First-principles data

Ba2CrSbO6 [C2/m, no. 12], same cell size and shape as Sr2CrSbO6 | r²SCAN | lowest optical phonon at the zone centre (negative if imaginary): 146.3 cm⁻¹